First-principles data

Crystal  Space group  Case  Functional  Remark  Result
Cd4TeSe2S  I-42m  (110) surface  r²SCAN+rVV10  -  surface semilocal electron affinity 4.80 eV; surface semilocal ionisation energy 5.88 eV
rhombohedral chromium(III) chloride  R-3  2D slab, 2 monolayers  r²SCAN+rVV10  -  surface ionization energy 7.38 eV
Ag2Cu2Cl5  P21/m  -  r²SCAN+rVV10  -  hole density of states mass 2.0 m_e; effective density of valence states at 300 K 7.3e+19 per cm³; distance to the next valence band of its spin 0.19 eV
C12H8Cl2N2O2Os  Pc  -  r²SCAN+rVV10  -  electrons per atom (filled shells, N 2p) 3.4; band centre from the valence band top (filled shells, N 2p) -5.43 eV; electrons per atom (filled shells, H 1s) 0.7; band centre from the valence band top (filled shells, H 1s) -6.22 eV; electrons per atom (filled shells, Os 5d) 6.5; band centre from the valence band top (filled shells, Os 5d) -2.84 eV
Er3Ni2Ga4  P-6  -  anisotropic Eliashberg theory in PBEsol  -  superconducting temperature by anisotropic Eliashberg theory 0.3 K
ordered Hg0.125Cd0.875Te  F-43m  -  r²SCAN+rVV10  -  shear modulus 13.5 GPa; Young's modulus 36.7 GPa; Poisson ratio 0.36; density 6.02 g/cm³; hydrostatic bulk modulus 42.7 GPa; universal anisotropy index 1.0
ZrMoSi  Pnma  -  optPBE-vdW  -  density of states within about 0.4 eV of the Fermi level 0.486 states/eV per atom
Ta4Pt5Pd  P4/mmm  +3% [100] uniaxial strain  DFT (PBEsol)  -  volume 15.9 Å³ per atom
a-Al0.6Ge0.4O1.7 on 4H-SiC  -  -  r²SCAN with hybrid band edges  a learned potential made the glass  hole barrier 3.064 eV
P6/mmm YSi2(10-10) on P63/mmc BaAgSb(0001), fit 2  -  -  r²SCAN+rVV10  -  shortest distance across 3.34 Å; interface dipole 3.08 eV
HfTi3Si2C6  P3m1  biaxial ε∥ = +1.5%, (0001) plane  DFT (PBEsol)  doubtful  static dielectric constant 24.3
Tl2BaGeTe4  I-42m  -  r2SCAN meta-GGA  -  theoretical band gap 0.57 eV
SrMg2Ag2  I4/mmm  -  r2SCAN meta-GGA  -  colour CIELAB (L*) 94; colour CIELAB (a*) -1; colour CIELAB (b*) 4; colour CIELAB (C*) 4
Hf6FeAl2  P-62m  -  r2SCAN meta-GGA  -  states at the Fermi level per eV per atom of its element (Hf 5d) 0.94; states at the Fermi level per eV per atom of its element (Fe 3d) 0.67; states at the Fermi level per eV per atom of its element (Al 3p) 0.27
Sr2Au2BiAs  Pmma  -  r²SCAN+rVV10  -  volume 26.9 Å³ per atom
Sr2SnVO6  P21/c  -  r²SCAN+U  without LO-TO splitting  highest zone-center phonon 797 cm⁻¹
MnCu2Au2  C2/m  -  r2SCAN meta-GGA  -  magnetic moment 0.85 μB per atom
SrHgMo2O8  I-4  -  r²SCAN+rVV10  -  density 6.20 g/cm³; energy above competing phases 23 meV/atom; cohesive energy 5.29 eV/atom
AlB2-type magnesium diboride  P6/mmm  -  r2SCAN meta-GGA  -  reflectance (450 nm) 37 %; reflectance (550 nm) 52 %; reflectance (633 nm) 69 %; reflectance (650 nm) 72 %
Y2Ru5Al9  I4/mmm  -  r2SCAN meta-GGA  -  nearest neighbours (Ru–Al) 2.44 Å; nearest neighbours (Y–Al) 2.98 Å
LaAuTe  P4/nmm  -  PET-OMat-S (machine-learned potential)  without LO-TO splitting  highest zone-center phonon 124 cm⁻¹
Ti6ZnIn  P4/mmm  -  r2SCAN meta-GGA  -  electrons per atom (filled shells, Ti 3d) 3.0; band centre from the Fermi level (filled shells, Ti 3d) -1.17 eV; electrons per atom (filled shells, Zn 3d) 9.9; band centre from the Fermi level (filled shells, Zn 3d) -6.98 eV; electrons per atom (filled shells, In 5s) 1.2; band centre from the Fermi level (filled shells, In 5s) -6.44 eV
C4H6O3  P21/c  -  r²SCAN+rVV10  -  nearest neighbours (H–O) 0.98 Å; nearest neighbours (C–H) 1.08 Å; nearest neighbours (C–O) 1.23 Å
CsCO2F  P21/m  -  r²SCAN shifted to the HSE06 gap  -  onset of direct absorption at 1 per μm 7.97 eV; theoretical onset above band gap 1.13 eV; onset of direct absorption at 10 per μm 8.61 eV; direct absorption at 589 nm 0.00 per μm; efficiency of an ideal solar cell 0.5 μm thick by direct absorption 0.0 %